We ran HSE06+D3 on rhombohedral MnHfSi2Se6 (No. 146) and found that its maximum on-site magnetic moment is 4.50 μB, its saturation magnetization is 0.00 T and its energy by which FM order is favored over the best competing order is -3 meV per magnetic atom.
We ran r2SCAN+D3 on amorphous Ge39S36.6Se24.4 (remark: a learned potential made the glass) and found that its calculated band gap excluding tail states is 1.923 eV.
When monoclinic GaV3O8 (No. 8) is calculated with r2SCAN+U (remark: the magnetic order is undecided), the maximum on-site magnetic moment is 0.86 μB, the saturation magnetization is 0.17 T and the energy by which FM order is favored over the best competing order is 1 meV per magnetic atom.
We ran r2SCAN on NaNpGeO5 (C2/c) and found that its energy above the convex hull is 45 meV/atom, its energy of cohesion is 5.46 eV per atom, its density is 5.89 g/cm3 and its spin-orbit-corrected formation energy per atom is -2.537 eV per atom.
We ran r2SCAN+rVV10 on rhombohedral La2AsTe (No. 166) and found that its ΔEf is -1.91 eV per atom.
When trigonal BaBi2O6 (No. 162) is calculated with r2SCAN, the bulk modulus K is 77 GPa.
When rhombohedral Ca4MgGa2 (No. 166) is calculated with r2SCAN, the mean Ca Bader volume is 17.5 Å^3, the mean Mg Bader volume is 20.9 Å^3 and the mean Ga Bader volume is 54.8 Å^3.
We ran r2SCAN on monoclinic Na2Mo2O5(SeO3)2 (No. 15) and found that its energy above the convex hull is 0.0 meV/atom, its energy of cohesion is 4.63 eV per atom and its density is 4.14 g/cm3.
When monoclinic tantalum trisulfide (No. 11) is calculated with r2SCAN+rVV10, the bulk modulus K is 55 GPa.
We ran r2SCAN on tetragonal Cr2Pd9Au (No. 123) and found that its slope of ln(magnetic moment) vs. ln(volume) is 0.63 and its B is 171 GPa.
We ran r2SCAN+rVV10 on β′-TaRu(101) covered by tetragonal NbAs(001) and found that its shortest interatomic distance across the interface is 2.64 Å.
When orthorhombic Sr2AgF8 (No. 71) (for T = 300 K) is calculated with r2SCAN, the frequency at 50% cumulative lattice thermal conductivity for 100 nm grains is 65 cm^-1 and the frequency at 90% cumulative lattice thermal conductivity for 100 nm grains is 239 cm^-1.
We ran SOGGA on Sc3Ti5C8 (R-3m) and found that its DOS within ~0.4 eV of EF is 0.356 states/eV per atom.
We ran r2SCAN on tetragonal PaOS (No. 129) and found that its energy above the convex hull is 0.0 meV/atom, its energy of cohesion is 7.02 eV per atom, its density is 9.35 g/cm3 and its spin-orbit-corrected formation energy per atom is -2.974 eV per atom. In experiments on it, the density is 9.44 g/cm³ (X-ray).
When orthorhombic Tl2PuF6 (No. 71) is calculated with r2SCAN+U, the nearest-neighbour bond length d(Pu–F) is 2.21 Å and the nearest-neighbour bond length d(Tl–F) is 2.79 Å.
We ran r2SCAN on hexagonal Y3Ag5 (No. 189) and found that its hyperbolic bandwidth is 0.00 eV and its average imaginary part of the interband relative permittivity (800–2500 nm) is 42.